{"formula": "Cd3O4Sr", "sg": "R-3m", "xc": "SevenNet-l3i5+D3(BJ) (machine-learned potential)", "volume of the conventional unit cell (hexagonal axes) [Å³]": 339.1, "number of atoms in the cell": 24, "volume per atom [Å³]": 14.13}
{"formula": "FSY", "sg": "R-3m", "xc": "PET-OMat-S (machine-learned potential)", "volume of the conventional unit cell (hexagonal axes) [Å³]": 357.0, "number of atoms in the cell": 18}
{"formula": "BLaPdPt3", "sg": "P6/mmm", "xc": "r2SCAN", "volume of the conventional unit cell [Å³]": 200.4, "number of formula units Z": 2}
{"formula": "F6Na2NiPd", "sg": "Pc", "xc": "r²SCAN+U", "volume of the conventional unit cell [Å³]": 252.2, "number of atoms in the cell": 20}
{"formula": "C18H10S2", "sg": "P21/c", "xc": "HSE06+D3(BJ)", "volume of the conventional unit cell (60 atoms) [Å³]": 617.9}
{"formula": "AlPbTe3", "sg": "P-31m", "xc": "r²SCAN+D3(BJ)", "volume of the conventional unit cell [Å³]": 314.5, "number of formula units Z": 2}
{"formula": "F18Li6PdV2", "sg": "C2", "xc": "PBE+U", "volume of the conventional unit cell (Z = 2) [Å³]": 617.2}
{"formula": "β-HGaO2", "sg": "Pmn21", "xc": "r2SCAN", "volume of the conventional unit cell (8 atoms) [Å³]": 63.11, "volume per atom [Å³]": 7.889}
{"formula": "Al6Ni", "sg": "I4/mmm", "xc": "PBEsol", "volume of the conventional unit cell (Z = 2) [Å³]": 209.1}
{"formula": "B2O6W", "sg": "Cm", "xc": "PBEsol", "volume of the conventional unit cell [Å³]": 272.3, "number of atoms in the cell": 18}
{"formula": "Be2C2V", "sg": "P63/mmc", "xc": "r2SCAN", "volume of the conventional unit cell [Å³]": 76.40, "number of atoms in the cell": 10, "volume per atom [Å³]": 7.640}
{"formula": "Co3PtSi4", "sg": "R3", "xc": "PBE", "volume of the conventional unit cell (hexagonal axes) [Å³]": 283.8, "number of atoms in the cell": 24}
{"formula": "Al3NiPd2Rh3Zn3", "sg": "Imm2", "xc": "PBEsol", "volume of the conventional unit cell [Å³]": 314.5, "number of atoms in the cell": 24, "volume per atom [Å³]": 13.10}
{"formula": "B60Ba9O20", "sg": "P21", "xc": "r2SCAN", "volume of the conventional unit cell (178 atoms) [Å³]": 1776}
{"formula": "CaO12Pb2SnTlV3", "sg": "P-1", "xc": "HSE06", "volume of the conventional unit cell [Å³]": 683.2, "number of atoms in the cell": 40}
{"formula": "B2BiKO6", "sg": "R-3", "xc": "HSE06", "volume of the conventional unit cell (hexagonal axes, Z = 3) [Å³]": 405.3, "volume per atom [Å³]": 13.51}
{"formula": "Ga2In2Te3", "sg": "R-3m", "xc": "rev-vdW-DF2", "volume of the conventional unit cell (hexagonal axes) [Å³]": 592.8, "number of formula units Z": 3}
{"formula": "Co4Ir4RhTi3", "sg": "P2/m", "xc": "PET-OMat-S (machine-learned potential)", "volume of the conventional unit cell [Å³]": 158.5, "number of atoms in the cell": 12}
{"formula": "AsB", "sg": "P63/mmc", "xc": "GFN1-xTB (tight binding)", "volume of the conventional unit cell [Å³]": 68.49, "number of formula units Z": 2, "volume per atom [Å³]": 17.12}
{"formula": "O25P6Sn5", "sg": "R-3", "xc": "r2SCAN", "volume of the conventional unit cell (hexagonal axes, 108 atoms) [Å³]": 1607, "volume per atom [Å³]": 14.88}
{"formula": "CaMn4Pd", "sg": "Cmc21", "xc": "PBE", "volume of the conventional unit cell (24 atoms) [Å³]": 424.8, "volume per atom [Å³]": 17.70}
{"formula": "TlPb3HfNb3O13", "sg": "R3", "xc": "r2SCAN", "volume of the conventional unit cell (hexagonal axes, 63 atoms) [Å³]": 924.8}
{"formula": "BCCr4", "sg": "I422", "xc": "PBEsol", "volume of the conventional unit cell [Å³]": 106.5, "number of atoms in the cell": 12}
{"formula": "AlB2P2Sb", "sg": "P3m1", "xc": "revTPSS", "volume of the conventional unit cell [Å³]": 100.6, "number of formula units Z": 1}